At the r²SCAN level, Zr5ZnSb3 [P63/mcm] shows a states at Fermi level with spin-orbit coupling of 0.43 per eV per atom.
At the r2SCAN+U+rVV10 level, Ag3MnI2Cl6 [C2/m] shows a states at Fermi level with spin-orbit coupling of 0.42 per eV per atom.